DFT results

r2SCAN+D3(BJ) run on Sb₈Se₃Te [P3m1] finished: volume of the unit cell = 345.7 Å³, number of formula units Z = 1
DFT-r2SCAN run on La3NTeSe [P21/m] finished: volume of the unit cell (Z = 2) = 371.2 Å³
vdW-DF-cx run on Ti₃HfAl₂C₂ [P3m1] finished: volume of the unit cell = 115.4 Å³, number of atoms in the cell = 8
DFT-PBEsol run on TiCrMnC [P4/mmm] finished: volume of the unit cell (16 atoms) = 172.0 Å³
MACE-MPA-0 (machine-learned potential) run on MgSnBr6 [R-3] finished: volume of the unit cell (hexagonal axes) = 727.4 Å³, number of formula units Z = 3, volume per atom = 30.31 Å³
DFT-r2SCAN run on LaSc2Al3N6 [P3m1] finished: volume of the unit cell = 128.9 Å³, number of formula units Z = 1
DFT-PBEsol run on Sr₂Ir₂I [P6̄m2] finished: volume of the unit cell (Z = 1) = 142.9 Å³
PET-OMat-S (machine-learned potential) run on VGeO₄ [Pmmm] finished: volume of the unit cell = 120.5 Å³, number of formula units Z = 2, volume per atom = 10.04 Å³
DFT-PBEsol run on Mg₂Hf₂Ti [I4/mmm] finished: volume of the unit cell = 206.5 Å³, number of formula units Z = 2
r2SCAN+rVV10 run on Y₈Ga₃Te₄S [R3̄m] finished: volume of the unit cell (hexagonal axes, Z = 3) = 1288 Å³
rev-vdW-DF2 run on Sn2Ge2Se3Te [Pm] finished: volume of the unit cell = 226.3 Å³, number of formula units Z = 1
DFT-PBEsol run on Fe₅Sn [P4/mmm] finished: volume of the unit cell (6 atoms) = 73.94 Å³
r2SCAN0 run on KBa₃Mg₈(PO₄)₈ [P1̄] finished: volume of the unit cell = 788.3 Å³, number of atoms in the cell = 52, volume per atom = 15.16 Å³
r2SCAN+D4 run on Ge₃Te₄ [R3̄m] finished: volume of the unit cell (hexagonal axes) = 574.6 Å³, number of atoms in the cell = 21, volume per atom = 27.36 Å³
DFT-r2SCAN run on PbBiO₂F [P2₁/m] finished: volume of the unit cell = 182.4 Å³, number of atoms in the cell = 10
r2SCAN+rVV10 run on BiScS₃ [Pnma] finished: volume of the unit cell (20 atoms) = 464.0 Å³
DFT-r2SCAN run on ScGa2AlO6 [C2/c] finished: volume of the unit cell = 432.0 Å³, number of atoms in the cell = 40
r2SCAN+SOC run on Sn4SiGe3 [R3m] finished: volume of the unit cell (hexagonal axes, 24 atoms) = 683.3 Å³
DFT-r2SCAN run on ScMoGe [P4/nmm] finished: volume of the unit cell (6 atoms) = 106.0 Å³
DFT-r2SCAN run on LaCoTeO6 [P312] finished: volume of the unit cell (Z = 1) = 116.4 Å³
DFT-r2SCAN run on Tb₂Co₂I [P6₃/mmc] finished: volume of the unit cell = 233.9 Å³, number of formula units Z = 2, volume per atom = 23.39 Å³
DFT-PBEsol run on Sc₅Al₂As₇ [C2/m] finished: volume of the unit cell (28 atoms) = 546.2 Å³, volume per atom = 19.51 Å³
DFT-r2SCAN run on V2CoRh3 [Cmmm] finished: volume of the unit cell (12 atoms) = 157.1 Å³
rigid-ion Morse (force field) run on Mg4TiSnO8 [F-43m] finished: volume of the unit cell (Z = 4) = 628.8 Å³
rev-vdW-DF2 run on Hf₂VSe₄Te₂ [P3m1] finished: volume of the unit cell = 231.1 Å³, number of formula units Z = 1
LAK run on Mo₂CP [P6₃/mmc] finished: volume of the unit cell = 103.9 Å³, number of atoms in the cell = 8, volume per atom = 12.98 Å³
PET-OMat-S (machine-learned potential) run on CoPd [Imma] finished: volume of the unit cell = 213.4 Å³, number of formula units Z = 8
DFT-r2SCAN run on Ba3Sc2Bi4 [C2/m] finished: volume of the unit cell = 716.0 Å³, number of formula units Z = 2
DFT-PBEsol run on ScTa₃O₉ [Pnma] finished: volume of the unit cell = 574.0 Å³, number of atoms in the cell = 52, volume per atom = 11.04 Å³
DFT-r2SCAN run on CsBePO₃F₂ [P2₁3] finished: volume of the unit cell (Z = 4) = 500.2 Å³
DFT-r2SCAN run on MgGaAlO4 [P4122] finished: volume of the unit cell = 276.9 Å³, number of formula units Z = 4
rMS-RPBEl run on InAl3N3P [Pm] finished: volume of the unit cell = 111.5 Å³, number of atoms in the cell = 8